Crystal	Symmetry	Method	Result
VSe$_{2}$	R3m	r2SCAN+D3(BJ)	unit cell volume (hexagonal axes) 365.6 Å³; number of atoms in the cell 18
Pr$_{3}$Ni$_{4}$Ge$_{4}$	Immm	PBE	unit cell volume 418.0 Å³; number of formula units Z 2; volume per atom 19.00 Å³
YTiN	Cmcm	r²SCAN	unit cell volume 194.0 Å³; number of atoms in the cell 12
CsTlPb$_{2}$Cl$_{6}$	R3	PET-MAD-S 1.6 (machine-learned potential)	unit cell volume (hexagonal axes, Z = 3) 1049 Å³; volume per atom 34.98 Å³
SrNiPd$_{4}$	P$\bar{6}$m2	r²SCAN	unit cell volume (Z = 1) 107.9 Å³; volume per atom 17.98 Å³
MnAl$_{2}$	P4/mmm	PET-OMat-S (machine-learned potential)	unit cell volume 48.02 Å³; number of atoms in the cell 3
NiSi2P3	Cm	PBEsol	unit cell volume (Z = 4) 409.8 Å³; volume per atom 17.07 Å³
Mg$_{2}$Cd$_{5}$Se$_{2}$Te$_{5}$	R3m	r²SCAN	unit cell volume (hexagonal axes) 1376 Å³; number of atoms in the cell 42
InGa$_{5}$P$_{5}$Sb	P3m1	HISS	unit cell volume (12 atoms) 265.7 Å³
LiAlSi	F$\bar{4}$3m	SevenNet-l3i5 (machine-learned potential)	unit cell volume 209.3 Å³; number of formula units Z 4
La$_{5}$HgAs$_{2}$O	I4/mcm	r²SCAN	unit cell volume 1003 Å³; number of formula units Z 4
Mn$_{3}$Zn$_{3}$GeAs$_{2}$	Amm2	r²SCAN	unit cell volume (Z = 2) 302.0 Å³; volume per atom 16.78 Å³
In$_{4}$Ga$_{3}$BAl$_{2}$Sb$_{10}$	C2	PBEsol	unit cell volume (40 atoms) 1190 Å³
SrCaY₂Au₄Zn₄	#12	r²SCAN	unit cell volume 533.5 Å³; number of atoms in the cell 24; volume per atom 22.23 Å³
wurtzite SiGe	P6$_{3}$mc	PET-OMAD-S (machine-learned potential)	unit cell volume (4 atoms) 84.76 Å³
Ba$_{3}$Au$_{2}$Se$_{2}$	P$\bar{3}$m1	r²SCAN	unit cell volume 243.0 Å³; number of atoms in the cell 7